Mo2TiN in No. 194
functional: SevenNet-0 (machine-learned potential)
compression modulus: 240 GPa

Al(111) on LiCl(110) (rock salt structure)
functional: r2SCAN+rVV10 with HSE06 band edges
Schottky barrier to the conduction band: 3.72 eV

UMn2Ge2 in I4/mmm
functional: r²SCAN
n(U 6d) per atom summed over filled states: 2.7
U 6d-band center vs. EF (occupied states): -3.01 eV
n(U 5f) per atom summed over filled states: 3.0
U 5f-band center vs. EF (occupied states): -0.55 eV
n(Mn 3d) per atom summed over filled states: 5.6
Mn 3d-band center vs. EF (occupied states): -3.02 eV

LaZrIn6 in P4/mmm
functional: r²SCAN
n(In 5s) per atom summed over filled states: 1.1
In 5s-band center vs. EF (occupied states): -5.52 eV
n(In 5p) per atom summed over filled states: 1.9
In 5p-band center vs. EF (occupied states): -3.19 eV

PdTl2F6 in Fm-3m
functional: GGA-PBEsol
cell volume per atom: 17.2 A^3/atom

CoAgSn4 in No. 123, at the lattice parameters of CoCuSn4
functional: r²SCAN
remark: without LO-TO splitting
top zone-centre optical mode: 201 cm⁻¹

thorium orthogermanate in No. 141, mobile holes (h⁺)
functional: r2SCAN + spin-orbit coupling
thermopower at room temperature for a doping level of 1e+18 cm⁻³: 733 μV/K
thermopower at room temperature for a doping level of 1e+19 cm⁻³: 535 μV/K
thermopower at room temperature for a doping level of 1e+20 cm⁻³: 339 μV/K
thermopower at room temperature for a doping level of 1e+21 cm⁻³: 156 μV/K

Zn2BeO3 in P63mc
functional: r²SCAN
magnetic moment per atom: 0.00 μB per atom

MnAgZn2 in No. 225
functional: r²SCAN
lightness in the CIE L*a*b* color space: 75
a* value: 16
color parameter b*: 14
C*ab: 21

LiScSiO4 in Pnma
functional: r²SCAN
frequency of the most intense IR-active phonon: 809 cm⁻¹
integrated molar absorption coefficient of the strongest IR band: 839 km/mol
sum of infrared (IR) band intensities: 5807 km/mol
highest infrared-active longitudinal optical mode frequency: 1085 cm⁻¹

Ta4VC2N3 in No. 156
functional: GGA-PBEsol
lowest zone-center optical phonon frequency (negative if imaginary): 77.52 cm⁻¹
phonon-limited basal-plane resistivity at room temperature: 15.04 μΩ cm
electron-phonon mass enhancement parameter λ: 0.320
electron mean free path at room temperature: 5.551 nm

SnPtS3Te in No. 156, N substitutional on S (NS) (site 2 of 3), 1 of 12 replaced
functional: revTPSS
remark: doubtful: it includes the strain energy of another functional's geometry
ΔE_sub: 3.43 eV

MnFe in No. 67
functional: revTPSS
mean density of states in a window of roughly ±0.2 eV centred on EF: 1.300 states/eV per atom
⟨vF⟩: 2.448 10⁵ m/s
degree of spin polarisation around EF: 53.08 %
max. atomic spin moment ms: 2.212 μ_B

Im-3m Na(110) on P-3m1 Ta2C(01-11), fit 2
functional: r2SCAN+rVV10
separation work: 1.15 J/m2
minimum interfacial distance: 2.59 angstrom
work function difference (film minus the substrate): -1.62 eV

beta-dizirconium oxide phosphate
functional: r²SCAN
upper limit of the phonon spectrum: 1289 cm⁻¹
frequency of the highest longitudinal optical (LO) mode at the Γ point: 1289 cm⁻¹
mean vibrational frequency: 482 cm⁻¹
Debye temperature from the first moment of the phonon density of states: 925 K
width of the largest phonon bandgap: 60 cm⁻¹
vibrational energy at 0 K: 89.7 meV/atom

Sc4C2TeSe in No. 187
functional: r²SCAN
ħω_p: 2.67 eV
RMS Fermi velocity: 4.99 ×10⁵ m/s
resistivity–mean free path product (ρλ): 37.6 ×10⁻¹⁶ Ω m²
ωp,min: 0.46 eV
ħω_p (max): 3.26 eV
figure of merit ρλ along the optimal transport axis: 25.7 ×10⁻¹⁶ Ω m²

Ba2Be2HfO6 in No. 166
functional: r²SCAN
distance between the nearest beryllium and oxygen atoms: 1.54 angstrom
distance between the nearest hafnium and oxygen atoms: 2.09 angstrom
distance between the nearest barium and oxygen atoms: 2.83 angstrom

CaPt5Sn2 in No. 71
functional: r²SCAN
ΔHf: -0.56 eV/atom

Ti4Cr2Si5 in No. 72
functional: r²SCAN
DOS at the Fermi level: 0.51 per eV per atom

MgAuAg3 in Cmcm, (001) surface, 8.1 Å film
functional: r²SCAN
mean NN distance: 2.824 angstrom
extent of the slab's atomic coordinates along the surface normal: 6.090 angstrom
minimum atomic pair distance r_min: 2.784 angstrom

Ba2SnSe3F2 in No. 62, T/K = 300
functional: r2SCAN+rVV10
single-grain lattice thermal conductivity κl (a axis, 100 nm grain): 1.8 W m-1 K-1
κL ∥ b (within one 100 nm grain): 1.4 W m-1 K-1
single-grain lattice thermal conductivity κl (c axis, 100 nm grain): 1.3 W m-1 K-1

InAlGa2PSb3 in No. 8
functional: HSE
energy relative to the composition-weighted average of InGa3PSb3 and InAl3PSb3 in their R3m forms: 1.610 meV/atom

Pt6AgIn8 in R-3
functional: r²SCAN
unscreened Drude plasma energy: 5.08 eV
minimum unscreened plasma energy over polarizations: 4.61 eV
lowest volume plasmon energy Ep: 12.17 eV
localized surface plasmon resonance quality factor −ε1/ε2 at 633 nm: 0.09
percentage of solar radiation absorbed by an opaque slab: 38 %
fraction of daylight transmitted by a 10-nm-thick film: 25 %

LaIr2Si2 in No. 139
functional: r²SCAN
G: 108 GPa
Young's modulus E: 264 GPa
Poisson's ratio (μ): 0.22
crystal density: 10.9 g/cm^3
hydrostatic bulk modulus: 149 GPa
A^U: 0.42